CaFe₄Sb₁₂ skutterudite by r2SCAN -> total magnetic moment 0.00 μB per formula unit
kesterite CZSiS by r²SCAN+rVV10 -> total spin moment 0.00 μB per formula unit
rhombohedral BaGe₂Te₃ in R3̄c by r²SCAN+rVV10 -> net magnetic moment 0.00 μB per formula unit
monoclinic MnRh₂WO₈ in P2/m by OFR2 (remark: another spin order may be lower) -> total spin moment 3.10 μB/formula unit
tetragonal Cd₂GeSiP₄ in I4̄ by r2SCAN -> total magnetic moment per formula unit 0.00 Bohr magnetons
Pt3TlAs in P4mm by r2SCAN -> magnetic moment per formula unit 0.00 μB
triclinic C₁₂H₈Br₂CuN₄ in P1̄ by r²SCAN+D3(BJ) -> total magnetic moment 1.00 μB per formula unit
MgCr4Se8 in R3m by HSE06 (remark: another spin order may be lower) -> total magnetic moment 10.24 μB per formula unit